1. SrZnO2 [P3121]: r2SCAN meta-GGA distance to the convex hull 27 meV per atom, atomization energy per atom 4.53 eV per atom, density 5.06 g/cm^3
2. B<sub>2</sub>BaS<sub>6</sub> [Cmce, No. 64]: r2SCAN meta-GGA distance to the convex hull 0.0 meV per atom, atomization energy per atom 4.47 eV per atom, density 3.01 g/cm^3
3. C<sub>22</sub>H<sub>12</sub>S [P2<sub>1</sub>, No. 4]: r²SCAN+rVV10 distance to the convex hull 143 meV per atom, atomization energy per atom 5.70 eV per atom, density 1.56 g/cm^3
4. zinc palladium oxide Zn<sub>2</sub>PdO<sub>4</sub> [Imma, No. 74]: r2SCAN meta-GGA distance to the convex hull 19 meV per atom, atomization energy per atom 3.79 eV per atom, density 6.50 g/cm^3
5. CNTh [C2/m, No. 12]: r2SCAN meta-GGA distance to the convex hull 30 meV per atom, atomization energy per atom 7.26 eV per atom, density 8.42 g/cm^3, heat of formation with spin-orbit effects included -1.141 eV per atom
6. europium lutetium fluoride EuLu<sub>2</sub>F<sub>8</sub> [C2/m, No. 12]: r2SCAN meta-GGA distance to the convex hull 6 meV per atom, atomization energy per atom 5.94 eV per atom, density 7.75 g/cm^3
7. gadolinium palladium oxide Gd<sub>2</sub>Pd<sub>2</sub>O<sub>7</sub> [Fd-3m, No. 227]: r2SCAN meta-GGA distance to the convex hull 0.0 meV per atom, atomization energy per atom 5.36 eV per atom, density 7.93 g/cm^3
8. O<sub>4</sub>TeZn [C2/c, No. 15]: r2SCAN meta-GGA distance to the convex hull 86 meV per atom, atomization energy per atom 3.69 eV per atom, density 5.35 g/cm^3, heat of formation with spin-orbit effects included -1.157 eV per atom